Computed values

LiSrAs [P6_3/mmc, hexagonal] was studied in MACE-MPA-0 (machine-learned potential), where its enthalpy of formation equals -1.03 eV per atom. Within SevenNet-0 (machine-learned potential), ZrInSn [Cmcm] is found to have an enthalpy of formation of -0.33 eV per atom. Within DFT-r2SCAN, CsNaTiF6 [Pbcm] is found to have an enthalpy of formation of -3.51 eV per atom. Within DFT-HSE06, MgBeSi2As4 [I-4] is found to have an enthalpy of formation of -0.29 eV per atom.